First-principles data

r2SCAN meta-GGA gives Tl2Pb (P-3m1) a magnetization M of 0.00 Bohr magnetons per atom.

r²SCAN+U gives CuRuO3F (P-1) a magnetization M of 0.00 Bohr magnetons per atom.

r²SCAN+U+rVV10 predicts that Rb6Mn3Br14 (P3) has a magnetization M of 0.57 Bohr magnetons per atom.

r²SCAN+rVV10 predicts that orthorhombic PdSe2 (Pbca) has a magnetization M of 0.00 Bohr magnetons per atom.

r2SCAN meta-GGA predicts that Sr8Mg2Au (C2/m) has a magnetization M of 0.07 Bohr magnetons per atom.

PBE+D3 gives IrSi3 (P63mc) a magnetization M of 0.00 Bohr magnetons per atom.

r2SCAN meta-GGA gives Mn3Sn2 (Pnma) a magnetization M of 2.12 Bohr magnetons per atom.

DFT (PBEsol) gives AgCuFe2O4 (P-6m2) a magnetization M of 0.26 Bohr magnetons per atom.